DFT results

Calculations on a-SiAlOxNy (Si:Al = 61:39, O:N = 58:42) with r2SCAN+rVV10 (remark: a learned potential made the glass) yield a harmonic heat capacity (500 K) of 0.980 J/(g K) and a harmonic heat capacity (600 K) of 1.04 J/(g K).

Calculations on a-Si0.54B0.4Li0.06O1.71 with r2SCAN+rVV10 (remark: a learned potential made the glass) yield a harmonic heat capacity (100 K) of 0.293 J/(g K), a harmonic heat capacity (150 K) of 0.448 J/(g K), a harmonic heat capacity (200 K) of 0.583 J/(g K), a harmonic heat capacity (250 K) of 0.700 J/(g K), a harmonic heat capacity (300 K) of 0.800 J/(g K) and a harmonic heat capacity (400 K) of 0.960 J/(g K).

With r2SCAN+rVV10, we obtain for a-As7Ge42Se22Te29 (remark: a learned potential made the glass) a harmonic heat capacity (100 K) of 0.204 J/(g K), a harmonic heat capacity (150 K) of 0.238 J/(g K), a harmonic heat capacity (200 K) of 0.253 J/(g K), a harmonic heat capacity (250 K) of 0.261 J/(g K), a harmonic heat capacity (300 K) of 0.266 J/(g K) and a harmonic heat capacity (400 K) of 0.270 J/(g K).

Calculations on a-Sb27Se54Si19 with r2SCAN+rVV10 (remark: a learned potential made the glass) yield a harmonic heat capacity (500 K) of 0.299 J/(g K) and a harmonic heat capacity (600 K) of 0.302 J/(g K).

With r2SCAN+rVV10, we obtain for a-Ta0.74Zr0.21Si0.05O2.37 (remark: a learned potential made the glass) a harmonic heat capacity (500 K) of 0.382 J/(g K) and a harmonic heat capacity (600 K) of 0.397 J/(g K).

With r2SCAN meta-GGA, we obtain for Mo31Si19W50 metallic glass (remark: a learned potential made the glass) a harmonic heat capacity (500 K) of 0.191 J/(g K) and a harmonic heat capacity (600 K) of 0.192 J/(g K).

With r2SCAN+rVV10, we obtain for a-Ti0.78Zr0.22O2 (remark: a learned potential made the glass) a harmonic heat capacity (500 K) of 0.737 J/(g K) and a harmonic heat capacity (600 K) of 0.764 J/(g K).

Calculations on a-Si–C–H (6 at.% Si, 78 at.% C and 16 at.% H, 2.163 g/cm3) with r2SCAN+rVV10 (remark: a learned potential made the glass) yield a harmonic heat capacity (100 K) of 0.161 J/(g K), a harmonic heat capacity (150 K) of 0.320 J/(g K), a harmonic heat capacity (200 K) of 0.490 J/(g K), a harmonic heat capacity (250 K) of 0.659 J/(g K), a harmonic heat capacity (300 K) of 0.819 J/(g K) and a harmonic heat capacity (400 K) of 1.10 J/(g K).

With r2SCAN+rVV10, we obtain for a-SiCaBOxNy (Si:Ca:B = 50:29:21, O:N = 87:13) (remark: a learned potential made the glass) a harmonic heat capacity (500 K) of 0.963 J/(g K) and a harmonic heat capacity (600 K) of 1.02 J/(g K).

With r2SCAN+rVV10, we obtain for non-crystalline Sn<sub>17.4</sub>Zn<sub>10.8</sub>Ga<sub>7.4</sub>In<sub>3.1</sub>O<sub>61.3</sub> (remark: a learned potential made the glass) a harmonic heat capacity (100 K) of 0.180 J/(g K), a harmonic heat capacity (150 K) of 0.264 J/(g K), a harmonic heat capacity (200 K) of 0.329 J/(g K), a harmonic heat capacity (250 K) of 0.378 J/(g K), a harmonic heat capacity (300 K) of 0.413 J/(g K) and a harmonic heat capacity (400 K) of 0.458 J/(g K).

With r2SCAN+rVV10, we obtain for a-Sn0.68Al0.18In0.14O1.84 (remark: a learned potential made the glass) a harmonic heat capacity (500 K) of 0.477 J/(g K) and a harmonic heat capacity (600 K) of 0.495 J/(g K).

With r2SCAN+rVV10, we obtain for a-SiZrAlOxNy (Si:Zr:Al = 54:25:21, O:N = 49:51) (remark: a learned potential made the glass) a harmonic heat capacity (100 K) of 0.188 J/(g K), a harmonic heat capacity (150 K) of 0.315 J/(g K), a harmonic heat capacity (200 K) of 0.425 J/(g K), a harmonic heat capacity (250 K) of 0.517 J/(g K), a harmonic heat capacity (300 K) of 0.591 J/(g K) and a harmonic heat capacity (400 K) of 0.699 J/(g K).

Calculations on non-crystalline Si<sub>24.1</sub>B<sub>9.1</sub>Li<sub>3.3</sub>O<sub>63.5</sub> with r2SCAN+rVV10 (remark: a learned potential made the glass; the cells have voids) yield a harmonic heat capacity (100 K) of 0.294 J/(g K), a harmonic heat capacity (150 K) of 0.450 J/(g K), a harmonic heat capacity (200 K) of 0.584 J/(g K), a harmonic heat capacity (250 K) of 0.697 J/(g K), a harmonic heat capacity (300 K) of 0.794 J/(g K) and a harmonic heat capacity (400 K) of 0.945 J/(g K).

With r2SCAN meta-GGA, we obtain for B6Co75Ga12Zr7 metallic glass (remark: a learned potential made the glass) a harmonic heat capacity (500 K) of 0.404 J/(g K) and a harmonic heat capacity (600 K) of 0.408 J/(g K).

Calculations on a-Se63Si37 with r2SCAN+rVV10 (remark: a learned potential made the glass) yield a harmonic heat capacity (500 K) of 0.395 J/(g K) and a harmonic heat capacity (600 K) of 0.401 J/(g K).

Calculations on B23Cr25Fe52 metallic glass with r2SCAN meta-GGA (remark: a learned potential made the glass) yield a harmonic heat capacity (100 K) of 0.238 J/(g K), a harmonic heat capacity (150 K) of 0.343 J/(g K), a harmonic heat capacity (200 K) of 0.407 J/(g K), a harmonic heat capacity (250 K) of 0.449 J/(g K), a harmonic heat capacity (300 K) of 0.476 J/(g K) and a harmonic heat capacity (400 K) of 0.508 J/(g K).